Calculated properties

LaZn2GaGe [No. 44] / r2SCAN / ⟨ε2^inter⟩ (800–2500 nm): 42
Ca4TiTa3N8 [No. 166] / r2SCAN / electric field gradient (EFG) Vzz at titanium nuclei: -0.96 ×10²¹ V/m² / ηQ(Ti): 0.00 / Ti quadrupolar coupling constant CQ (absolute value): 5.73 MHz / position of the highest-frequency peak in the titanium NQR spectrum: 1.23 MHz / electric field gradient (EFG) Vzz at tantalum nuclei: 4.03 ×10²¹ V/m² / ηQ(Ta): 0.04
ZnMoF6 [No. 148], (11-20) face, 5.2 Å film / HSE06 / magnetic moment per atom: 0.2 μB/atom
Ba3Ge5 [No. 63], (110) face, terminated by Ge over Ba / r2SCAN / isotropic surface stress f (tensile positive): 0.2 N/m
AgHfVO5 [No. 15], conduction electrons / r2SCAN + spin-orbit coupling / absolute Seebeck coefficient S(T = 900 K) at doping level N = 1e+18 cm⁻³: -762 μV K⁻¹ / absolute Seebeck coefficient S(T = 900 K) at doping level N = 1e+19 cm⁻³: -564 μV K⁻¹ / absolute Seebeck coefficient S(T = 900 K) at doping level N = 1e+20 cm⁻³: -367 μV K⁻¹ / absolute Seebeck coefficient S(T = 900 K) at doping level N = 1e+21 cm⁻³: -179 μV K⁻¹
Na3CaMg3AlF14 [R-3m], electrons / HSE06 + spin-orbit coupling / highest power factor normalised by the relaxation time at 300 K: 3.2 ×10¹⁰ W/(m K² s) / highest power factor normalised by the relaxation time at 600 K: 8.7 ×10¹⁰ W/(m K² s) / highest power factor normalised by the relaxation time at 900 K: 15 ×10¹⁰ W/(m K² s)
beta-silver iodate / r2SCAN+rVV10 / B/G: 2.78 / vl: 3.23 km/s / vt: 1.59 km/s / average sound velocity: 1.79 km/s / TD: 216 K / lower limit of lattice thermal conductivity: 0.59 W/mK
Mg2GaAl [P21/m] / r2SCAN / electric field gradient (EFG) Vzz at gallium nuclei: 6.72 ×10²¹ V/m² / ηQ(Ga): 0.45 / Ga quadrupolar coupling constant CQ (absolute value): 27.8 MHz / position of the highest-frequency peak in the gallium NQR spectrum: 14.4 MHz / electric field gradient (EFG) Vzz at aluminum nuclei: 2.10 ×10²¹ V/m² / ηQ(Al): 0.03
C12H24INaO6 [No. 148], (01-12) face, terminated by H over H, H (out of HC), HC2O (out of H2C2O), O, H, HC (out of H3C) and H, from the bulk band edges / HSE06 / surface electron affinity χ: -0.4 eV
La4IrIn2 [No. 12] / r2SCAN / incompressibility: 46 GPa
In0.5Ga0.31W0.19Ox glass / r2SCAN+rVV10 (remark: a learned potential made the glass) / minimum thermal conductivity at 300 K (Cahill-Pohl model): 0.82 W/mK / high-temperature minimum thermal conductivity (Cahill model): 0.90 W/mK / longitudinal acoustic (LA) sound velocity vLA: 4.45 km/s / S-wave velocity: 2.29 km/s
CrFe3Rh12 [No. 123] / r2SCAN / volume: 14 Å³/atom